crystal	symmetry	case	theory	result
Ge₃Pb₅	R3m, rhombohedral	-	PBEsol	lowest optical phonon at the zone centre (negative if imaginary) 13.54 cm⁻¹
ordered CdTe₀.₈₇₅Se₀.₁₂₅	F-43m, cubic	at a temperature of 300 K	r2SCAN+rVV10	frequency below which heat is carried (50%) 23 cm-1; frequency below which heat is carried (90%) 52 cm-1
NbTeO₅	P1, triclinic	-	r2SCAN	energy above hull 51 meV/atom; cohesive energy 5.17 eV/atom; density 5.70 g/cm³; formation energy with spin-orbit coupling -1.884 eV/atom
ordered Sn₀.₈Ge₀.₂Te	I4, tetragonal	-	LDA	calculated smallest direct gap 0.328 eV